Simulation summary

crystal  space group  case  method  remark  result
Rb$_{2}$KH$_{3}$  No. 71  -  r2SCAN+rVV10  without LO-TO splitting  top zone-centre optical mode 679 1/cm
a-Ge$_{5}$In$_{10}$S$_{85}$  -  -  r2SCAN+rVV10  a learned potential made the glass; this method failed its lab check; its conductivities tend to be low  κ$_{AF}$ at 100 K 0.149 W/m-K; κ$_{AF}$ at 150 K 0.160 W/m-K; κ$_{AF}$ at 200 K 0.166 W/m-K; κ$_{AF}$ at 250 K 0.168 W/m-K; κ$_{AF}$ at 400 K 0.172 W/m-K; κ$_{AF}$ at 500 K 0.173 W/m-K
ThRuSi$_{3}$  No. 107  -  r2SCAN  -  mean interband ε″ (800–2500 nm) 24
BaSb  No. 187  -  r2SCAN+rVV10  -  NN Sb–Sb separation 2.99 Å; closest Ba–Sb contact distance 3.48 Å
CuZnSc$_{2}$GaO$_{6}$  No. 160  -  r2SCAN  -  mass per unit volume 4.92 g/cm3; signed distance to the hull of all other phases (positive above) 31 meV atom⁻¹; crystal binding energy relative to isolated atoms 5.61 eV per atom
TlGdSiS$_{4}$  No. 4  -  r2SCAN+rVV10  -  3p-projected electron count per Si site in the occupied bands 2.2; 3p-projected electron count per S site in the occupied bands 4.6; VBM-referenced center of mass of the occupied S 3p partial DOS -1.94 eV
Pt$_{5}$Zn$_{6}$  No. 71  -  r2SCAN  -  formation energy -0.6 eV per atom
Y$_{2}$AgCd  No. 123  (103) slab  r2SCAN  -  surface energy σ 1.2 J/m^2
BiFeCr2O8  C2/m  -  r2SCAN+U  -  elastic stiffness C44 120 GPa; elastic stiffness C55 82.8 GPa; elastic stiffness C66 34.5 GPa; elastic stiffness C15 3.7 GPa; elastic stiffness C25 -2.5 GPa; elastic stiffness C35 -1.4 GPa
VRuIr$_{2}$  No. 123  -  r2SCAN  -  wavelength of the dip in R(λ) 630 nm; reflectance R(λ$_{dip}$) 65 %
CsLiHgSe$_{2}$  No. 119  -  r2SCAN+rVV10  -  electron effective mass m$_{n}$* (density of states) 0.19 m0; conduction band effective density of states N$_{c}$ at 300 K 2.1e+18 per cm³; energy separation to the next conduction band 2.17 eV; effective hole mass 0.96 m0; density-of-states mass m$_{d}$* for holes 1.1 m0; valence-band effective DOS at 300 K 2.8e+19 per cm³
KCd$_{2}$F$_{5}$  No. 71  (100) slab, film thickness 5.2 Å  SevenNet-0 (machine-learned potential)  -  surface energy σ 0.4 J/m^2
ScNb$_{2}$B$_{6}$  No. 191  (10-12) slab  r2SCAN  -  workfunction 4.0 eV
Cs$_{2}$HgSe$_{2}$  No. 55  -  r2SCAN+rVV10  without LO-TO splitting  top zone-centre optical mode 259 1/cm
Sb$_{2}$F$_{5}$  No. 15  -  r2SCAN+rVV10  -  formation energy -2.3 eV per atom
Fe6Ti4O15  P-1  -  HSE06  -  calculated VBM–CBM gap 1.3 eV